First-principles data

Q: What does r2SCAN+D3(BJ)-ATM give for trigonal Te (space group P3121)?
A: The unit-cell volume is 104.1 Å³ and the number of atoms in the cell is 3.

Q: What does MS-PBEl give for FrRuCl6 (space group #148) (remark: not the ground state)?
A: The unit-cell volume (hexagonal axes, Z = 3) is 876.0 Å³.